Cs2NaTlAs2 in No. 72 | PBE | volume of the conventional unit cell: 860.2 Å³ | number of atoms in the cell: 24
AgAlTe2 in No. 31 | MACE-MPA-0 (machine-learned potential) | volume of the conventional unit cell: 254.8 Å³ | number of formula units Z: 2
PCl5 in No. 57 | r²SCAN+D4 | volume of the conventional unit cell (24 atoms): 643.9 Å³ | volume per atom: 26.83 Å³
Zr3TaO3NS4 in P21 | r²SCANh | volume of the conventional unit cell: 364.8 Å³ | number of formula units Z: 2
Sr2MgPbTe4 in No. 10 | r2SCAN | volume of the conventional unit cell: 274.3 Å³ | number of formula units Z: 1
Ca3SnTe4 in No. 123 | r²SCAN+rVV10 | volume of the conventional unit cell: 257.1 Å³ | number of atoms in the cell: 8
SrCaTi2O6 in No. 40 | HSE06 | volume of the conventional unit cell: 462.4 Å³ | number of formula units Z: 4
W2Ni in No. 140 | MACE-MPA-0 (machine-learned potential) | volume of the conventional unit cell: 169.0 Å³ | number of formula units Z: 4
Al3BN2P2 in No. 115 | MS2 | volume of the conventional unit cell (8 atoms): 102.3 Å³
Na2CdSnS4 in No. 31 | HSE06 | volume of the conventional unit cell: 434.6 Å³ | number of atoms in the cell: 16
BaSrTi2O6 in No. 25 | MACE-MPA-0 (machine-learned potential) | volume of the conventional unit cell (10 atoms): 128.5 Å³
LiYPtPb in F-43m | r2SCAN | volume of the conventional unit cell (16 atoms): 313.8 Å³ | volume per atom: 19.61 Å³
InAl2BN4 in No. 8 | PBE | volume of the conventional unit cell: 169.2 Å³ | number of atoms in the cell: 16 | volume per atom: 10.58 Å³
Hg7S5SeTe in No. 160 | MACE-MPA-0 (machine-learned potential) | volume of the conventional unit cell (hexagonal axes, 42 atoms): 980.6 Å³
W2NiAl3 in R-3m | AM05 | volume of the conventional unit cell (hexagonal axes): 243.1 Å³ | number of formula units Z: 3
Ba2TiO4 in No. 14 | r2SCAN | volume of the conventional unit cell (Z = 4): 497.6 Å³ | volume per atom: 17.77 Å³
NaLiLa4Co2O12 in No. 148 | r2SCAN | volume of the conventional unit cell (hexagonal axes): 698.4 Å³ | number of formula units Z: 3 | volume per atom: 11.64 Å³
SrCaF2 in R-3m | r2SCAN | volume of the conventional unit cell (hexagonal axes, 12 atoms): 276.3 Å³ | volume per atom: 23.02 Å³
Pu3Hf6C5 in No. 166 | PBE | volume of the conventional unit cell (hexagonal axes): 668.2 Å³ | number of formula units Z: 3
PtNiSi2 in No. 26 | PBE | volume of the conventional unit cell (16 atoms): 221.4 Å³
TiMoN in I-4m2 | r2SCAN | volume of the conventional unit cell (12 atoms): 143.2 Å³ | volume per atom: 11.93 Å³
C8H22I6N2Sn2 in No. 15 | r²SCAN+rVV10 | volume of the conventional unit cell (Z = 4): 2298 Å³
Ba4Bi2O in I4/mmm | PBEsol | volume of the conventional unit cell (14 atoms): 504.5 Å³
CrNi15Cu4 in P4/mmm | r2SCAN | volume of the conventional unit cell: 215.0 Å³ | number of atoms in the cell: 20